First-principles data

crystal  symmetry  method  result
Ce₂La₂O₅Se₂  I4/mmm  r2SCAN shifted to the HSE06 gap  index of refraction at 589 nm for light polarized perpendicular to the c-axis 2.68; RI at 589 nm (along c) 3.43
C₅H₆O₄  P1̄  r2SCAN+rVV10 shifted to the HSE06 gap  RI at 589 nm (vibration direction 54° from a) 1.55; principal refractive index at 589 nm (6° from b) 1.63; principal refractive index at 589 nm (axis inclined 32° to c) 1.87
GdLiSeS  R3m  r2SCAN shifted to the HSE06 gap  index of refraction at 589 nm for light polarized perpendicular to the c-axis 2.65; RI at 589 nm (along c) 2.51
W₂NiLi₂O₈  P1̄  r2SCAN+U shifted to the HSE06 gap  principal refractive index at 589 nm (axis inclined 33° to c) 2.12; RI at 589 nm (vibration direction 30° from a) 2.20; principal refractive index at 589 nm (57° from b) 2.26
GaInS₂  C2/c  r2SCAN+rVV10 shifted to the HSE06 gap  principal refractive index at 589 nm (axis inclined 4° to c) 3.04; refractive index n for 589 nm light polarised nearly normal to the b–c plane 3.02; refractive index along the b axis at 589 nm 3.05
TaRhSr₄O₈  Cmmm  r2SCAN shifted to the HSE06 gap  refractive index along the a axis at 589 nm 2.09; refractive index along the b axis at 589 nm 2.08; RI at 589 nm (along c) 2.09
Ta₂PbBa₃O₉  P3̄m1  r2SCAN shifted to the HSE06 gap+SOC  index of refraction at 589 nm for light polarized perpendicular to the c-axis 2.20; RI at 589 nm (along c) 2.17
Zr₂AtBr₅  Amm2  r2SCAN+rVV10 shifted to the HSE06 gap  refractive index along the a axis at 589 nm 0.79; refractive index along the b axis at 589 nm 2.12; RI at 589 nm (along c) 2.25
RbTiSe2S  P-1  r2SCAN+rVV10 shifted to the HSE06 gap  refractive index at 589 nm nearly normal to the ac plane 2.57; RI at 589 nm (along c) 3.07; RI at 589 nm (vibration direction 23° from a) 4.25
TiCs₂I₄F₂  C2/m  r2SCAN+rVV10 shifted to the HSE06 gap  RI at 589 nm (vibration direction 53° from a) 1.89; principal refractive index at 589 nm (axis inclined 37° to c) 2.46; refractive index along the b axis at 589 nm 3.00
AgLaSrS₃  Cmcm  r2SCAN+rVV10 shifted to the HSE06 gap  refractive index along the a axis at 589 nm 2.60; refractive index along the b axis at 589 nm 2.54; RI at 589 nm (along c) 2.55
AgYCaSe₃  P2₁/m  r2SCAN shifted to the HSE06 gap  RI (λ = 589 nm, ⊥ ab plane) 2.81; refractive index along the b axis at 589 nm 2.86; refractive index along the a axis at 589 nm 2.86
ScHSe  P6̄m2  r2SCAN shifted to the HSE06 gap  index of refraction at 589 nm for light polarized perpendicular to the c-axis 3.51; RI at 589 nm (along c) 3.67
C₄H₁₆I₄N₂O₂Sn  P2₁/c  r2SCAN+rVV10 shifted to the HSE06 gap  refractive index n for 589 nm light polarised nearly normal to the b–c plane 2.22; principal refractive index at 589 nm (axis inclined 3° to c) 2.48; refractive index along the b axis at 589 nm 2.50
Be₂HgSrF₈  C2/m  r2SCAN shifted to the HSE06 gap  refractive index along the b axis at 589 nm 1.46; RI at 589 nm (vibration direction 24° from a) 1.47; principal refractive index at 589 nm (axis inclined 27° to c) 1.49
Hg₅AgO₆  P1̄  r2SCAN+rVV10 shifted to the HSE06 gap  principal refractive index at 589 nm (axis inclined 46° to c) 2.56; principal refractive index at 589 nm (40° from b) 2.68; principal refractive index at 589 nm (50° from b) 3.02